Q: What does r2SCAN+rVV10 give for InTi4Te8 (R3m)?
A: The electron density-of-states effective mass is 0.81 m₀, the 300 K effective density of conduction-band states N_C is 1.8e+19 cm⁻³, the ΔE to next CB (same spin) is 0.13 eV, the hole effective mass m_h* is 18 m₀, the hole density-of-states effective mass is 17 m₀ and the 300 K effective density of valence-band states N_V is 1.7e+21 cm⁻³.

Q: What does r2SCAN+U give for ZrFe2Ba3O8 (P-3m1)?
A: The electron density-of-states effective mass is 8.1 m₀, the 300 K effective density of conduction-band states N_C is 5.8e+20 cm⁻³, the ΔE to next CB (same spin) is 0.00 eV, the hole effective mass m_h* is 6.4 m₀, the hole density-of-states effective mass is 12 m₀ and the 300 K effective density of valence-band states N_V is 1.1e+21 cm⁻³.

Task: estimate the r2SCAN+rVV10 result for InZnCsCl4 (P2_1/m).
Answer: electron density-of-states effective mass 1.9 m₀, 300 K effective density of conduction-band states N_C 6.4e+19 cm⁻³, gap to the next-higher conduction band 0.48 eV, hole effective mass m_h* 1.6 m₀, hole density-of-states effective mass 5.2 m₀ and 300 K effective density of valence-band states N_V 2.9e+20 cm⁻³

Q: What does r2SCAN+rVV10 give for XeF4 (P21/c)?
A: The electron density-of-states effective mass is 7.1 m₀, the 300 K effective density of conduction-band states N_C is 4.8e+20 cm⁻³, the gap to the next-higher conduction band is 0.00 eV, the hole effective mass m_h* is 3.1 m₀, the hole density-of-states effective mass is 4.0 m₀ and the 300 K effective density of valence-band states N_V is 2e+20 cm⁻³.

Q: What does DFT (r2SCAN) give for IrSr2BaO6 (P2_1/c)?
A: The electron density-of-states effective mass is 5.0 m₀, the 300 K effective density of conduction-band states N_C is 2.8e+20 cm⁻³, the ΔE to next CB (same spin) is 0.00 eV, the hole effective mass m_h* is 10 m₀, the hole density-of-states effective mass is 6.4 m₀ and the 300 K effective density of valence-band states N_V is 4.1e+20 cm⁻³.

Task: estimate the DFT (r2SCAN) result for NaScH2P2O8 (Cc).
Answer: electron density-of-states effective mass 12 m₀, 300 K effective density of conduction-band states N_C 1.1e+21 cm⁻³, gap to the next-higher conduction band 0.00 eV, hole effective mass m_h* 12 m₀, hole density-of-states effective mass 12 m₀ and 300 K effective density of valence-band states N_V 1e+21 cm⁻³

Q: What does DFT (r2SCAN) give for IrScBa3O6 (R-3c)?
A: The electron density-of-states effective mass is 5.1 m₀, the 300 K effective density of conduction-band states N_C is 2.9e+20 cm⁻³, the gap to the next-higher conduction band is 0.00 eV, the hole effective mass m_h* is 3.3 m₀, the hole density-of-states effective mass is 6.4 m₀ and the 300 K effective density of valence-band states N_V is 4.1e+20 cm⁻³.

Q: What does r2SCAN+rVV10 give for Bi2ZnRb4 (R-3m)?
A: The electron density-of-states effective mass is 0.22 m₀, the 300 K effective density of conduction-band states N_C is 2.5e+18 cm⁻³, the gap to the next-higher conduction band is 1.66 eV, the hole effective mass m_h* is 3.0 m₀, the hole density-of-states effective mass is 9.5 m₀ and the 300 K effective density of valence-band states N_V is 7.3e+20 cm⁻³.

Task: estimate the r2SCAN+rVV10 result for K2S (Fm-3m).
Answer: electron density-of-states effective mass 0.37 m₀, 300 K effective density of conduction-band states N_C 5.7e+18 cm⁻³, gap to the next-higher conduction band 3.11 eV, hole effective mass m_h* 13 m₀, hole density-of-states effective mass 30 m₀ and 300 K effective density of valence-band states N_V 4.1e+21 cm⁻³

Task: estimate the DFT (r2SCAN) result for V2TaTlO8 (Pnma).
Answer: electron density-of-states effective mass 6.7 m₀, 300 K effective density of conduction-band states N_C 4.3e+20 cm⁻³, gap to the next-higher conduction band 0.00 eV, hole effective mass m_h* 7.6 m₀, hole density-of-states effective mass 10 m₀ and 300 K effective density of valence-band states N_V 8e+20 cm⁻³

Q: What does r2SCAN+rVV10 give for YHo2Li3Te6 (C2/m)?
A: The electron density-of-states effective mass is 1.1 m₀, the 300 K effective density of conduction-band states N_C is 2.8e+19 cm⁻³, the gap to the next-higher conduction band is 0.39 eV, the hole effective mass m_h* is 0.59 m₀, the hole density-of-states effective mass is 1.8 m₀ and the 300 K effective density of valence-band states N_V is 5.8e+19 cm⁻³.

Task: estimate the DFT (r2SCAN) result for CaMn2PN (Cmcm).
Answer: electron density-of-states effective mass 2.3 m₀, 300 K effective density of conduction-band states N_C 8.6e+19 cm⁻³, ΔE to next CB (same spin) 0.14 eV, hole effective mass m_h* 0.73 m₀, hole density-of-states effective mass 2.0 m₀ and 300 K effective density of valence-band states N_V 6.9e+19 cm⁻³

Task: estimate the r2SCAN+U result for CoCuP2O7 (P1).
Answer: electron density-of-states effective mass 12 m₀, 300 K effective density of conduction-band states N_C 1.1e+21 cm⁻³, ΔE to next CB (same spin) 2.31 eV, hole effective mass m_h* 7.9 m₀, hole density-of-states effective mass 10 m₀ and 300 K effective density of valence-band states N_V 8.4e+20 cm⁻³

Task: estimate the DFT (r2SCAN) result for NiCaOTe (P2_1/m).
Answer: electron density-of-states effective mass 3.9 m₀, 300 K effective density of conduction-band states N_C 1.9e+20 cm⁻³, ΔE to next CB (same spin) 0.00 eV, hole effective mass m_h* 0.74 m₀, hole density-of-states effective mass 1.1 m₀ and 300 K effective density of valence-band states N_V 3e+19 cm⁻³

Q: What does r2SCAN+U give for FeBiPb2O6 (C2/m)?
A: The electron density-of-states effective mass is 0.68 m₀, the 300 K effective density of conduction-band states N_C is 1.4e+19 cm⁻³, the ΔE to next CB (same spin) is 1.27 eV, the hole effective mass m_h* is 2.1 m₀, the hole density-of-states effective mass is 3.7 m₀ and the 300 K effective density of valence-band states N_V is 1.8e+20 cm⁻³.

Q: What does r2SCAN+rVV10 give for Mg5TeSe4 (P3m1)?
A: The electron density-of-states effective mass is 0.24 m₀, the 300 K effective density of conduction-band states N_C is 3e+18 cm⁻³, the gap to the next-higher conduction band is 0.18 eV, the hole effective mass m_h* is 1.0 m₀, the hole density-of-states effective mass is 1.4 m₀ and the 300 K effective density of valence-band states N_V is 4.3e+19 cm⁻³.

Q: What does r2SCAN+U give for MoCeLi2F8 (P-1)?
A: The electron density-of-states effective mass is 38 m₀, the 300 K effective density of conduction-band states N_C is 5.9e+21 cm⁻³, the ΔE to next CB (same spin) is 0.10 eV, the hole density-of-states effective mass is 31 m₀, the 300 K effective density of valence-band states N_V is 4.4e+21 cm⁻³ and the splitting between the top valence band and the next same-spin band is 1.38 eV.

Task: estimate the DFT (r2SCAN) result for K2ReH9 (potassium nonahydridorhenate(VII)) (P-62m).
Answer: electron density-of-states effective mass 9.0 m₀, 300 K effective density of conduction-band states N_C 6.8e+20 cm⁻³, gap to the next-higher conduction band 0.03 eV, hole effective mass m_h* 9.7 m₀, hole density-of-states effective mass 12 m₀ and 300 K effective density of valence-band states N_V 1.1e+21 cm⁻³

Task: estimate the r2SCAN+rVV10 result for BeKRbBr4 (P2_1/m).
Answer: electron density-of-states effective mass 0.35 m₀, 300 K effective density of conduction-band states N_C 5.3e+18 cm⁻³, gap to the next-higher conduction band 1.25 eV, hole effective mass m_h* 1.6 m₀, hole density-of-states effective mass 5.9 m₀ and 300 K effective density of valence-band states N_V 3.6e+20 cm⁻³

Task: estimate the r2SCAN+U result for BaCo3P4O14 (P2_1/c).
Answer: electron density-of-states effective mass 26 m₀, 300 K effective density of conduction-band states N_C 3.3e+21 cm⁻³, ΔE to next CB (same spin) 0.01 eV, hole effective mass m_h* 12 m₀, hole density-of-states effective mass 7.5 m₀ and 300 K effective density of valence-band states N_V 5.1e+20 cm⁻³

Task: estimate the r2SCAN+rVV10 result for C9H6IN (P2_1/c).
Answer: electron density-of-states effective mass 2.7 m₀, 300 K effective density of conduction-band states N_C 1.1e+20 cm⁻³, gap to the next-higher conduction band 0.00 eV, hole effective mass m_h* 1.4 m₀, hole density-of-states effective mass 1.6 m₀ and 300 K effective density of valence-band states N_V 5.2e+19 cm⁻³

Q: What does DFT (r2SCAN) give for NbScMg2O6 (R3)?
A: The electron density-of-states effective mass is 14 m₀, the 300 K effective density of conduction-band states N_C is 1.3e+21 cm⁻³, the gap to the next-higher conduction band is 0.01 eV, the hole effective mass m_h* is 2.7 m₀, the hole density-of-states effective mass is 4.2 m₀ and the 300 K effective density of valence-band states N_V is 2.2e+20 cm⁻³.

Q: What does DFT (r2SCAN) give for BiSbO4 (bismuth antimonate) (P2_1/c)?
A: The electron density-of-states effective mass is 0.39 m₀, the 300 K effective density of conduction-band states N_C is 6.2e+18 cm⁻³, the gap to the next-higher conduction band is 1.06 eV, the hole effective mass m_h* is 1.2 m₀, the hole density-of-states effective mass is 1.9 m₀ and the 300 K effective density of valence-band states N_V is 6.7e+19 cm⁻³.

Task: estimate the DFT (r2SCAN) result for BiLu3O3 (C2/m).
Answer: electron density-of-states effective mass 6.7 m₀, 300 K effective density of conduction-band states N_C 4.3e+20 cm⁻³, gap to the next-higher conduction band 0.46 eV, hole effective mass m_h* 0.26 m₀, hole density-of-states effective mass 1.3 m₀ and 300 K effective density of valence-band states N_V 3.6e+19 cm⁻³